[r²SCAN] Pt3Cu2Zn (space group P-3m1): optical reflectivity R at 450 nm = 55 %, optical reflectivity R at 550 nm = 63 %, optical reflectivity R at 633 nm = 62 %, optical reflectivity R at 650 nm = 61 %
[r2SCAN+rVV10 with HSE06 band edges] CsOH·3H2O (space group P21/c), Cl on the O site, Wyckoff position 4e (0.0, 0.71, 0.1), at the chemical potential limit most favorable to the defect: formation energy with the Fermi level at midgap = 0.93 eV
[r²SCAN] ordered Mg0.75Hg0.25S (space group Pmn21): C44 = 16.9 GPa, C55 = 16.9 GPa, C66 = 18.4 GPa
[GGA-PBEsol] Rb2ZrBr6 (space group Fm-3m), (111) facet, 18.4 Å thick film: surface energy γ = 0.06 J/m²
[PET-OMat-S (machine-learned potential)] Hf2Nb2Ga (space group I4/mmm): V/N = 19.1 Å^3/atom
[r²SCAN] Ba2La3ZnS4 (space group I4/mmm): surface energy of the most stable facet and termination = 0.31 J/m², work function Φ for the most stable facet and termination = 1.63 eV
[r²SCAN] SrNiSn3 (space group Pmn21): n(Ni 3d) per atom summed over filled states = 8.9, Ni 3d-band center vs. EF (occupied states) = -1.98 eV, n(Sn 5s) per atom summed over filled states = 1.6, Sn 5s-band center vs. EF (occupied states) = -7.10 eV, n(Sn 5p) per atom summed over filled states = 2.9, Sn 5p-band center vs. EF (occupied states) = -2.51 eV
[GGA-PBEsol] TiMnO4 (space group P21/c), -1% equibiaxial strain in (001) (remark: doubtful): reciprocal of the direction-averaged inverse hole effective mass = 1.807 mₑ